{"compound": "Mg2Cd3Se5", "space_group": "Cmc21", "method": "r2SCAN meta-GGA", "unit cell volume [Å³]": 1112, "number of atoms in the cell": 40}
{"compound": "CsRuO3F3", "space_group": "R3", "method": "r²SCAN+rVV10", "unit cell volume (hexagonal axes, 24 atoms) [Å³]": 394.3}
{"compound": "CoScZrO5", "space_group": "P-1", "method": "r²SCAN+U", "unit cell volume (Z = 4) [Å³]": 345.6}
{"compound": "Pb2SrS3", "space_group": "Immm", "method": "r²SCAN+rVV10", "unit cell volume [Å³]": 319.4, "number of atoms in the cell": 12}
{"compound": "Cd2SSe", "space_group": "R3m", "method": "DFT (PBE)", "unit cell volume (hexagonal axes) [Å³]": 335.6, "number of atoms in the cell": 12}
{"compound": "Ti2CrMo3N6", "space_group": "P-31m", "method": "MACE-MPA-0 (machine-learned potential)", "unit cell volume [Å³]": 116.2, "number of formula units Z": 1}
{"compound": "Hg2HfI6", "space_group": "R-3", "method": "DFT (PBE)", "unit cell volume (hexagonal axes, 27 atoms) [Å³]": 1382, "volume per atom [Å³]": 51.20}
{"compound": "ZnAlAsSe", "space_group": "Pmm2", "method": "r2SCAN meta-GGA", "unit cell volume [Å³]": 91.32, "number of atoms in the cell": 4}
{"compound": "SnHf2SiO8", "space_group": "Immm", "method": "PET-OMAD-S (machine-learned potential)", "unit cell volume [Å³]": 267.4, "number of atoms in the cell": 24}
{"compound": "Sr2Ru", "space_group": "Fm-3m", "method": "OFR2", "unit cell volume (12 atoms) [Å³]": 369.7, "volume per atom [Å³]": 30.81}
{"compound": "In3SbS3", "space_group": "Cm", "method": "HSE06 hybrid DFT", "unit cell volume (Z = 2) [Å³]": 440.4}
{"compound": "Sc3Zn2Ga", "space_group": "P-3m1", "method": "r2SCAN meta-GGA", "unit cell volume [Å³]": 111.1, "number of formula units Z": 1}
{"compound": "CsCo2ClF5", "space_group": "Ima2", "method": "r2SCAN meta-GGA", "unit cell volume [Å³]": 616.7, "number of formula units Z": 4, "volume per atom [Å³]": 17.13}
{"compound": "Ta8Rh", "space_group": "I4/mmm", "method": "PET-OMat-S (machine-learned potential)", "unit cell volume [Å³]": 319.1, "number of atoms in the cell": 18}
{"compound": "W3Zn2CdMg6", "space_group": "Fmmm", "method": "PET-OMAD-S (machine-learned potential)", "unit cell volume (48 atoms) [Å³]": 812.9}
{"compound": "Sc2GaAl3", "space_group": "R-3m", "method": "PET-MAD-S 1.6 (machine-learned potential)", "unit cell volume (hexagonal axes) [Å³]": 314.4, "number of formula units Z": 3, "volume per atom [Å³]": 17.46}
{"compound": "HgZn3Te2S2", "space_group": "Cm", "method": "r²SCAN+D3(BJ)", "unit cell volume (16 atoms) [Å³]": 398.9, "volume per atom [Å³]": 24.93}
{"compound": "LiTiSiO4", "space_group": "Cmcm", "method": "HSE06 hybrid DFT", "unit cell volume [Å³]": 279.4, "number of atoms in the cell": 28}
{"compound": "SnCd2Zn2Te5", "space_group": "R3m", "method": "DFT (PBEsol)", "unit cell volume (hexagonal axes, 30 atoms) [Å³]": 997.0}
{"compound": "CsCoC4O4", "space_group": "I-4", "method": "DFT-LDA", "unit cell volume [Å³]": 321.1, "number of formula units Z": 2}
{"compound": "GeSSe", "space_group": "Pc", "method": "DFT (PBEsol)", "unit cell volume (12 atoms) [Å³]": 302.1}
{"compound": "IrCoSi2", "space_group": "P21", "method": "SevenNet-0 (machine-learned potential)", "unit cell volume [Å³]": 99.30, "number of atoms in the cell": 8, "volume per atom [Å³]": 12.41}
{"compound": "CrP2 (chromium diphosphide)", "space_group": "C2/m", "method": "r2SCAN meta-GGA", "unit cell volume (Z = 4) [Å³]": 150.4}
{"compound": "CaRu2Se5", "space_group": "P21/m", "method": "r2SCAN meta-GGA", "unit cell volume (32 atoms) [Å³]": 689.0, "volume per atom [Å³]": 21.53}